{"formula": "Mg₄Pt₂InAl", "sg": "P-6m2", "xc": "r2SCAN", "plasma frequency [eV]": 5.38, "root-mean-square Fermi velocity [×10⁵ m/s]": 8.37, "ρ0 × λ [×10⁻¹⁶ Ω m²]": 15.1, "ħω_p,min [eV]": 3.54, "highest plasma frequency ωp in any direction [eV]": 6.09, "ρ0λ along the best axis [×10⁻¹⁶ Ω m²]": 12.6}
{"formula": "C5H4N2O4Zn", "sg": "P21/c", "xc": "HSE06", "theoretical direct gap Eg^dir [eV]": 4.22, "theoretical SOC-corrected band gap [eV]": 4.22}